DFT results

| Crystal | Symmetry | System | Method | Self-trapping energy E_ST [eV] | Energy level below the conduction band minimum [eV] | Lattice distortion energy [eV] |
|---|---|---|---|---|---|---|
| Sc₂Se₃O₉ | P6₃/m, hexagonal | self-trapped electron polaron | r²SCAN | 0.52 | 2.92 | 2.40 |